Computed values

Compound & Symmetry & Method & Average volume per atom [Å3/atom] \\
\hline
TlMnAcBr$_6$ & No. 163 & r2SCAN+U+rVV10 & 36.2 \\
Li2PoS3 & P21/c & r2SCAN & 20.8 \\